crystal, symmetry, method, CIELAB lightness L*, redness (a*), CIELAB b*, CIELAB chroma C*
tetragonal Ti4CoRh, P4/mmm, r2SCAN meta-GGA, 82, -1, 5, 5
trigonal LaHf2N3, P-3m1, r2SCAN meta-GGA, 79, 1, 65, 65
RuPdZnGa, Pmmm, r2SCAN meta-GGA, 76, 3, 0.00, 3
orthorhombic Ta3V3Rh2, Pmm2, r2SCAN meta-GGA, 86, -3, 6, 6
orthorhombic Ta7In, Cmmm, r2SCAN meta-GGA, 79, 1, 4, 4
tetragonal Y5ZnS4, I4/m, r2SCAN meta-GGA, 73, 2, 12, 12
tetragonal Hf2In, I4/mmm, r2SCAN meta-GGA, 79, -2, 4, 4
PdAsSe3, P21/m, r2SCAN+rVV10, 79, -1, 0.00, 1